DFT results

When L12-ordered Fe3Pd is calculated with SevenNet-l3i5 (machine-learned potential), the unit cell volume (4 atoms) is 52.14 Å³.
When YPd2Sb (P63/mmc) is calculated with DFT (r2SCAN), the unit cell volume is 161.6 Å³ and the number of atoms in the cell is 8.
We ran DFT (r2SCAN) on monoclinic La2Hf2O7 (P21) and found that its unit cell volume (Z = 4) is 626.8 Å³.
We ran TM on monoclinic IrBi2 (C2/m) and found that its unit cell volume is 302.3 Å³, its number of atoms in the cell is 12 and its volume per atom is 25.19 Å³.
When monoclinic HfVPd10 (C2/m) is calculated with BEEF-vdW (remark: doubtful), the unit cell volume (24 atoms) is 379.5 Å³.
When InN is calculated with DFT-PBE, the unit-cell volume is 64.36 Å³ and the number of formula units Z is 2.
We ran hybrid DFT (HSE06) on cubic Cs4B6Bi3Sb8 (F23) and found that its cell volume V (168 atoms) is 6223 Å³.
When Nb2In (I4/mmm) is calculated with PBEsol+SOC, the unit-cell volume is 113.0 Å³, the number of formula units Z is 2 and the volume per atom is 18.84 Å³.
We ran hybrid DFT (HSE06) on cubic Cr6PdPtN2 (Fm-3m) and found that its volume of the conventional unit cell (40 atoms) is 436.1 Å³ and its volume per atom is 10.90 Å³.
We ran DFT-PBEsol on monoclinic WHf2O6 (C2) and found that its volume of the conventional unit cell is 403.6 Å³ and its number of atoms in the cell is 18.
We ran PET-OMat-S (machine-learned potential) on In7GaAs4P4 (Pm) and found that its cell volume V (16 atoms) is 436.2 Å³ and its volume per atom is 27.26 Å³.
When WSO6 (P6/mmm) is calculated with DFT (LDA), the unit cell volume (24 atoms) is 298.8 Å³.